According to r²SCAN with HSE06 band edges, an aluminum dopant on a zinc site in Sr₂Zn₂O₂SeS in P3m1 (Wyckoff position 1c at (2/3, 1/3, 0.78), chemical potential limit giving the lowest defect formation energy) has a defect formation energy at mid-gap of 2.06 eV.
According to r²SCAN with HSE06 band edges, Si on Sb's site in Li3SbO4 in P2/c (in the growth that favours it most) has a defect formation energy at mid-gap of 1.57 eV.
At the r²SCAN+rVV10 with HSE06 band edges level, a barium self-interstitial in B1 barium telluride (in the growth limit that most favours this defect) (remark: further charges may be stable) shows a defect formation energy at mid-gap of 1.16 eV.
At the r²SCAN with HSE06 band edges level, S on O's site in β-Ga2O3 in C2/m (site 4i at 0.16 0 0.61, in the growth that favours it most) (remark: further charges may be stable) shows a defect formation energy at mid-gap of 1.31 eV.